Computed values

Formula  Space group  Theory  Result
tetragonal cesium lead tribromide  -  HSE06 hybrid DFT  unit cell volume (10 atoms) 412.9 Å³; volume per atom 41.29 Å³
KAg2PS4  I-42m  SevenNet-l3i5 (machine-learned potential)  unit cell volume (16 atoms) 376.6 Å³; volume per atom 23.54 Å³
BaSr₃SbBr₅  Imm2  r2SCAN meta-GGA  unit cell volume 754.4 Å³; number of atoms in the cell 20
La₃Al₄  Cmcm  r2SCAN meta-GGA  unit cell volume (Z = 4) 748.7 Å³; volume per atom 26.74 Å³
InGa₃Te₃S  P3m1  HSE06+D3  unit cell volume 239.8 Å³; number of atoms in the cell 8
Hf2Hg2B3  P-3m1  r2SCAN meta-GGA  unit cell volume (14 atoms) 197.5 Å³
TaNbP₄  Cm  PET-OMat-S (machine-learned potential)  unit cell volume 194.5 Å³; number of formula units Z 2; volume per atom 16.21 Å³
Sr₂ZnAsSb  Cmc2₁  HSE06 hybrid DFT  unit cell volume 606.6 Å³; number of formula units Z 4
Pb₂TiNbO₆  P4/mmm  rev-vdW-DF2  unit cell volume 131.6 Å³; number of atoms in the cell 10; volume per atom 13.16 Å³
Gd₂ZrO₅  P2₁/c  HSE06 hybrid DFT  unit cell volume (Z = 4) 442.2 Å³
CuAl₇  Cmmm  SG4  unit cell volume (Z = 2) 247.2 Å³
CdHgV₂O₆  P1  r2SCAN+D3(BJ)  unit cell volume (10 atoms) 148.9 Å³
SrZnSi  P6₃/mmc  PBEsol+U  unit cell volume 139.1 Å³; number of atoms in the cell 6
CsRb₂V₃O₆  P1  PBE+U  unit cell volume (Z = 2) 462.0 Å³
Ca₂FeAlO₅ (tetracalcium aluminoferrite)  P2₁/m  r2SCAN+U  unit cell volume (36 atoms) 428.0 Å³; volume per atom 11.89 Å³
KAuS₃  C2/c  mBEEF  unit cell volume 606.2 Å³; number of atoms in the cell 20
Rh2CoNi  C2/m  DFT (PBEsol)  unit cell volume (8 atoms) 97.78 Å³; volume per atom 12.22 Å³
Ga₂S₃ (gallium sesquisulfide)  R3̄c  r2SCAN meta-GGA  unit cell volume (hexagonal axes) 545.5 Å³; number of atoms in the cell 30
Sc3Zr2Si3  P63/mcm  r2SCAN meta-GGA  unit cell volume (Z = 2) 314.4 Å³
V2GaSn  P4/nmm  r2SCAN meta-GGA  unit cell volume (Z = 2) 133.7 Å³; volume per atom 16.71 Å³
YPd₅Te  P4/mmm  DFT-LDA  unit cell volume 121.5 Å³; number of atoms in the cell 7
Ga₂TeSe  P3̄m1  MACE-MPA-0+D3(BJ) (machine-learned potential)  unit cell volume 216.2 Å³; number of formula units Z 2
ScSiTe₃  R3̄  r2SCAN+rVV10  unit cell volume (hexagonal axes) 916.2 Å³; number of formula units Z 6
B3 aluminum antimonide  -  DFT (PBEsol)  unit cell volume (8 atoms) 234.7 Å³; volume per atom 29.34 Å³
NaNb₂O₅  Cmmm  MACE-MPA-0 (machine-learned potential)  unit cell volume (16 atoms) 206.7 Å³
NiCu₃  Pm3̄m  SCAN+rVV10  unit cell volume 43.72 Å³; number of atoms in the cell 4; volume per atom 10.93 Å³
In₂ScAg₂Pd  I4/mmm  r2SCAN meta-GGA  unit cell volume (24 atoms) 463.3 Å³; volume per atom 19.30 Å³
Fe3Ni2Pd  Cmmm  r2SCAN meta-GGA  unit cell volume 144.4 Å³; number of formula units Z 2
Cd2Sn2P3Sb  C2  DFT (PBEsol)  unit cell volume (16 atoms) 433.2 Å³
Ti₂Sn₃S₁₀  P3̄m1  MACE-MPA-0+D3(BJ) (machine-learned potential)  unit cell volume 310.6 Å³; number of atoms in the cell 15
InAlSnO₄  C2/m  r2SCAN+rVV10  unit cell volume 388.9 Å³; number of formula units Z 4
MnFeCo₂  Fm3̄m  r2SCAN meta-GGA  unit cell volume 183.7 Å³; number of atoms in the cell 16; volume per atom 11.48 Å³